Calculated properties

Crystal  Symmetry  experiment  Functional  Resistivity ρ at 300 K [μΩ cm]
D022 titanium trialuminide  I4/mmm, No. 139  TiAl3 (I4/mmm): resistivity 20 μΩ cm (film, approximate value)  DFT (PBEsol)  9.9